DFT results

Calculations on zinc-blende ZnSe [F4̄3m] with r2SCAN meta-GGA yield a hole Fröhlich coupling constant of 0.86 and a Fröhlich α for electrons of 0.38.

With r2SCAN meta-GGA, we obtain for FeSi₄P₄ [P1] a hole Fröhlich coupling constant of 0.32 and a Fröhlich α for electrons of 0.17.

Calculations on BaSrMgTeO₆ [F4̄3m] with r2SCAN meta-GGA yield a hole Fröhlich coupling constant of 4.8 and a Fröhlich α for electrons of 2.2.